Computed values

MACE-MPA-0 (machine-learned potential) predicts that ZrHf$_{3}$CN$_{2}$ (space group I4mm, #107) has a unit cell volume of 191.1 Å³ and a number of formula units Z of 2.
TM predicts that Ga$_{2}$AgZr (space group P4/mmm, #123) has a cell volume V (4 atoms) of 68.73 Å³.
PBE predicts that Cd$_{2}$Co$_{3}$C (space group P4$_{3}$32, #212) has a unit cell volume of 299.5 Å³, a number of formula units Z of 4 and a volume per atom of 12.48 Å³.
GFN1-xTB (tight binding) gives Ti$_{5}$ZrO$_{8}$ (space group Cmmm, #65) a cell volume of 280.6 Å³, a number of formula units Z of 2 and a volume per atom of 10.02 Å³.
PBE+D4 predicts that LaH$_{2}$ (space group P4$_{2}$/mnm, #136) has a unit-cell volume of 95.42 Å³, a number of formula units Z of 2 and a volume per atom of 15.90 Å³.
r²SCAN predicts that ordered Sn$_{0.5}$Ge$_{0.5}$O$_{2}$ (space group P2, #3) has a conventional cell volume of 291.4 Å³, a number of atoms in the cell of 18 and a volume per atom of 16.19 Å³.
optB88-vdW gives C5H3Cl2N (space group Fmm2) a conventional cell volume of 582.1 Å³, a number of formula units Z of 4 and a volume per atom of 13.23 Å³.
PET-MAD-S 1.6+D3(BJ) (machine-learned potential) predicts that Zn$_{3}$Cd$_{2}$Se$_{4}$Te (space group Imm2, #44) has a volume of the unit cell (20 atoms) of 514.2 Å³ and a volume per atom of 25.71 Å³.
vdW-DF gives Ag$_{6}$PO$_{5}$Br (space group F$\bar{4}$3m, #216) a unit cell volume (Z = 4) of 946.1 Å³ and a volume per atom of 18.19 Å³.
r2SCAN-L gives alpha-cristobalite-like CO$_{2}$ (space group P4$_{1}$2$_{1}$2, #92) a conventional cell volume (12 atoms) of 91.27 Å³.
MS2 gives face-centered cubic Pt a cell volume of 59.64 Å³ and a number of atoms in the cell of 4.
r²SCAN predicts that Sn$_{2}$V$_{4}$Nb$_{3}$ (space group P$\bar{3}$m1, #164) has a conventional cell volume of 147.8 Å³ and a number of atoms in the cell of 9.
PBEsol gives fcc Ir a unit cell volume (4 atoms) of 56.21 Å³.
MACE-MPA-0 (machine-learned potential) gives HfNbP2 (space group P-6m2) a unit-cell volume (8 atoms) of 134.5 Å³ and a volume per atom of 16.81 Å³.
r²SCAN gives Ag$_{2}$Zr$_{4}$O (space group Fd$\bar{3}$m, #227) a unit cell volume (Z = 16) of 2026 Å³ and a volume per atom of 18.09 Å³.
PBE+D3(BJ) gives VMo$_{2}$TiTe$_{8}$ (space group Pm, #6) a volume of the unit cell (Z = 1) of 287.5 Å³ and a volume per atom of 23.96 Å³.
r²SCAN gives CuPt$_{9}$Rh$_{2}$ (space group P4/mmm, #123) a unit cell volume of 177.1 Å³ and a number of formula units Z of 1.
PBE gives Mn$_{2}$Nd$_{4}$HoSb (space group I4/mcm, #140) a unit cell volume (Z = 4) of 885.4 Å³.
PBEsol predicts that Co$_{4}$Er$_{4}$BC$_{3}$ (space group Fmmm, #69) has a volume of the conventional unit cell (48 atoms) of 700.4 Å³.
optB86b-vdW gives HfTaTe (space group P4/nmm) a volume of the conventional unit cell (6 atoms) of 136.5 Å³.
SevenNet-l3i5 (machine-learned potential) gives In3GaP2Sb2 (space group Pm) a volume of the unit cell of 239.1 Å³, a number of formula units Z of 1 and a volume per atom of 29.89 Å³.
PET-MAD-S 1.6 (machine-learned potential) gives SnZrTe$_{4}$ (space group P$\bar{4}$m2, #115) a unit cell volume of 192.4 Å³, a number of formula units Z of 1 and a volume per atom of 32.07 Å³.
LDA predicts that Sn$_{2}$Ta (space group Fddd, #70) has a cell volume of 1024 Å³, a number of atoms in the cell of 48 and a volume per atom of 21.34 Å³.
SevenNet-l3i5 (machine-learned potential) predicts that MgPb3Sn2Se6 (space group P3m1) has a volume of the unit cell of 333.5 Å³ and a number of formula units Z of 1.
HSE06 predicts that ZnNiIrTa (space group I$\bar{4}$m2, #119) has a volume of the unit cell (Z = 2) of 111.1 Å³.
r²SCAN gives Mg$_{3}$La$_{2}$Ge$_{3}$ (space group C2/m, #12) a unit cell volume of 773.4 Å³ and a number of formula units Z of 4.
r²SCAN predicts that Pd$_{6}$VTa (space group P4/mmm, #123) has a volume of the conventional unit cell (Z = 1) of 120.4 Å³ and a volume per atom of 15.05 Å³.
PBEsol predicts that WPbO$_{5}$ (space group Cm, #8) has a volume of the unit cell of 211.2 Å³, a number of formula units Z of 2 and a volume per atom of 15.09 Å³.
PBEsol gives CaLi$_{6}$Cl$_{8}$ (space group Fm$\bar{3}$m, #225) a cell volume of 1113 Å³ and a number of formula units Z of 4.
r²SCAN gives SnCdMgS$_{3}$ (space group Cm, #8) a unit cell volume of 251.1 Å³ and a number of atoms in the cell of 12.
r²SCAN gives GaAu$_{2}$Pd$_{4}$ (space group P1, #1) a cell volume of 219.2 Å³ and a number of atoms in the cell of 14.
GAM predicts that Hg$_{2}$Pd$_{5}$Mg (space group I4/mmm, #139) (remark: doubtful: it relaxed to a cell whose proportions differ from the given one's by over 8%) has a unit cell volume of 283.1 Å³ and a number of formula units Z of 2.